{"formula": "Ge1 N2 O1 Si1", "sg": "Cm", "xc": "LDA", "conventional cell volume (20 atoms) [Å³]": 251.1}
{"formula": "Heusler Ru₂VGa", "xc": "PBE", "volume of the unit cell (16 atoms) [Å³]": 217.9}
{"formula": "S2 Si1", "sg": "P2₁/c", "xc": "SCAN+rVV10", "volume of the conventional unit cell (Z = 4) [Å³]": 273.5}
{"formula": "V3 Zn1", "sg": "Cmmm", "xc": "r²SCAN", "volume of the conventional unit cell [Å³]": 107.1, "number of formula units Z": 2}
{"formula": "Ge1 Mg1 N2", "sg": "R3̄m", "xc": "PBEsol", "conventional cell volume (hexagonal axes, Z = 3) [Å³]": 113.7}
{"formula": "Ge6 Hf1 Ta1 Ti1", "sg": "P2", "xc": "PBEsol", "unit cell volume (9 atoms) [Å³]": 145.2, "volume per atom [Å³]": 16.13}
{"formula": "Ti3Sn", "sg": "Pm-3m", "xc": "PBEsol", "unit cell volume (Z = 1) [Å³]": 69.55}
{"formula": "Co1 Fe1 Ni2", "sg": "Pmmn", "xc": "r²SCAN", "cell volume V (8 atoms) [Å³]": 86.64, "volume per atom [Å³]": 10.83}